| crystal | symmetry | system | method | remark | result | experimental value |
|---|---|---|---|---|---|---|
| copper platinum oxide (Cu4PtO5) | P2/m, #10 | - | r²SCAN+U | - | shortest Cu–O bond length 1.93 angstrom; shortest Pt–O bond length 2.01 angstrom | - |
| gallium aluminum phosphide (Ga3Al4P7) | I-4m2, #119 | - | r2SCAN | - | lowest optical phonon frequency at Γ (imaginary shown as negative) 66.32 cm-1; lattice thermal conductivity at 300 K, averaged over x, y and z 40.82 W m-1 K-1; lattice thermal conductivity perpendicular to the c axis at 300 K 49.44 W m-1 K-1; lattice thermal conductivity (κ_xx + κ_yy + κ_zz)/3 at 300 K with one isotope per element 41.86 W m-1 K-1 | - |
| Mg-Au compound Mg3Au | P6_3/mmc, #194 | - | r2SCAN | - | bulk modulus B_0 64 GPa | - |
| Sc-Ru-Al compound Sc2RuAl3 | P6_3/mmc, #194 | (10-10) slab, terminated by Sc2Al over 2 Al | r2SCAN | - | mean of the two principal surface stresses (tension positive) 1.9 N/m | - |
| K3O8P2Tb | P2_1/m, #11 | - | r2SCAN | - | formation enthalpy -2.8 eV/atom | - |
| Fm-3m ZrO2(110) on P21/c Mg3P2O8(011) | - | - | r²SCAN+rVV10 with HSE06 band edges | - | valence-band offset (ZrO2 minus Mg3P2O8) 1.14 eV; conduction-band offset (ZrO2 minus Mg3P2O8) -1.11 eV | - |
| Cu2GeMgTe4 | I-42m, #121 | - | r2SCAN | - | lowest optical phonon frequency at Γ (imaginary shown as negative) 49.77 cm-1; lattice thermal conductivity at 300 K, averaged over x, y and z 6.543 W m-1 K-1; lattice thermal conductivity perpendicular to the c axis at 300 K 6.910 W m-1 K-1; c-axis lattice thermal conductivity at 300 K 5.808 W m-1 K-1; lattice thermal conductivity (κ_xx + κ_yy + κ_zz)/3 at 300 K with one isotope per element 6.681 W m-1 K-1 | - |
| delafossite CuGaO2 | R-3m | Cu on Ga's site, in the growth that favours it most | r²SCAN with HSE06 band edges | further charges may be stable | charge-state -1 formation energy (E_F at the VB maximum) 1.58 eV; charge-state -2 formation energy (E_F at the VB maximum) 4.41 eV | - |
| La4Mg2N4S | P-3m1, #164 | - | r²SCAN+rVV10 | - | minimum plasma frequency over polarization directions 0.23 eV; intermediate-to-maximum principal plasma frequency ratio 1; solar-weighted absorptance of a planar surface 58 %; luminous transmittance in daylight (200 nm film) 22 %; plasmonic FOM (−Re ε/Im ε) at 555 nm 0.00; optical reflectivity at a wavelength of 555 nm 10 % | - |
| α-N5P3 | C2/c, #15 | N-site C (C_N), crystallographic site 8f, atomic coordinates (0.14, 0.36, 0.9) | r²SCAN with HSE06 band edges | - | no. of unpaired e⁻ (charge +1) 0.00; no. of unpaired e⁻ (charge 0) 1; no. of unpaired e⁻ (charge -1) 0.00 | - |
| zinc manganese fluoride (ZnMnF6) | R-3, #148 | - | r2SCAN | - | highest magnetic moment on any atom 2.44 μ_B; saturation magnetisation μ_0M_s 0.37 T; energy of the lowest non-ferromagnetic order relative to the ferromagnetic state 1 meV per magnetic atom | saturation moment per atom 0.359 μB (LiSbF6 type, 4.2 K, magnetization vs 1/H) |
| PbSnTe2 | P4/mmm | - | r2SCAN | - | volume per atom 34 Å3/atom | - |